Calculated properties

Formula & Symmetry & Functional & Unit cell volume (hexagonal axes, Z = 6) [Å³] \\
\hline
Sb$_2$Te$_3$ & #167 & PBEsol & 1048 \\